First-principles data

r2SCAN with HSE06 band edges predicts that Cd on Ag's site in AgCd2AlS4 (I-42m) has a (0/1+) level relative to the valence band maximum of 2.43 eV and a (0/1+) level's depth below the conduction band minimum of 0.04 eV.